DFT results

r2SCAN + SOC predicts that n-type conduction in Cu2SiO3 (space group Imm2, orthorhombic) (remark: The undoped crystal's own electrons and holes change the coefficient by 10 μV/K or more up to 10¹⁸ per cm³ at 900 K, and the second set's often at heavier doping and lower temperature too. Those values hang on the gap, and on giving electrons and holes the same relaxation time. r2SCAN usually makes a gap too narrow. HSE06 gives these bands a gap of 2.34 eV) has a peak relaxation-time-normalized power factor at room temperature of 3.3 ×10¹⁰ W/(m K² s), a peak relaxation-time-normalized power factor at 600 K of 9.0 ×10¹⁰ W/(m K² s) and a peak relaxation-time-normalized power factor at 900 K of 16 ×10¹⁰ W/(m K² s). HSE06 + SOC predicts that n-type conduction in selenium dioxide (space group P212121, orthorhombic) has a peak relaxation-time-normalized power factor at room temperature of 21 ×10¹⁰ W/(m K² s), a peak relaxation-time-normalized power factor at 600 K of 47 ×10¹⁰ W/(m K² s) and a peak relaxation-time-normalized power factor at 900 K of 62 ×10¹⁰ W/(m K² s).